compound, symmetry, method, result
Li2AgAsSe2S2, No. 42, vdW-DF-C09, cell volume (32 atoms) 715.9 Å³; volume per atom 22.37 Å³
WRh5, P-62m, r²SCAN, unit cell volume (Z = 1) 83.71 Å³
PtSe2I6, No. 2, vdW-DF3-opt2, unit cell volume (9 atoms) 319.6 Å³
CsLaTe2, No. 12, PET-OMAD-S (machine-learned potential), cell volume (8 atoms) 333.6 Å³
Mg3Ni2IrIn3, P-62m, r²SCAN, volume of the unit cell 153.4 Å³; number of formula units Z 1
V5S4, No. 87, PET-OMAD-S (machine-learned potential), unit cell volume 244.6 Å³; number of atoms in the cell 18
GeP2, No. 205, GGA-PBEsol, conventional cell volume (12 atoms) 208.5 Å³
AgTaO3, R-3c, r²SCAN, "unit cell volume (hexagonal axes, Z = 6) 363.4 Å³"